DFT results

r2SCAN run on HoTiO3Cl in C2/m finished: unit cell volume = 353.3 Å³, number of formula units Z = 4
r2SCAN+U+rVV10 run on CrSnSeO4 in P1 finished: unit cell volume = 753.2 Å³, number of formula units Z = 8, volume per atom = 13.45 Å³
PBEsol run on MoPt in P-6m2 finished: unit cell volume (Z = 1) = 29.98 Å³
r2SCAN+rVV10 run on HgPd2Te6 in R-3 finished: unit cell volume (hexagonal axes) = 696.9 Å³, number of atoms in the cell = 27
r2SCAN run on SrCdSiSe4 in Ama2 finished: unit cell volume (Z = 4) = 775.6 Å³
HSE06 run on Rh4AgCu in Amm2 finished: unit cell volume = 167.3 Å³, number of formula units Z = 2
PBEsol run on CsTiO6Br in P312 finished: unit cell volume (9 atoms) = 146.7 Å³
r2SCAN run on EuYNi2Ge4 in Amm2 finished: unit cell volume (16 atoms) = 290.2 Å³, volume per atom = 18.14 Å³
r2SCANh run on RbLaTa2O7 in P4/mmm finished: unit cell volume (11 atoms) = 168.0 Å³
PET-OMat-S (machine-learned potential) run on PtAuSn3Ge5 in P1 finished: unit cell volume = 214.7 Å³, number of formula units Z = 1
HSE06 run on Sc2Zn3Ge in Fmmm finished: unit cell volume (48 atoms) = 836.8 Å³
MS-B86bl run on BaCaAu2Zn2 in P-3m1 finished: unit cell volume (6 atoms) = 150.4 Å³, volume per atom = 25.06 Å³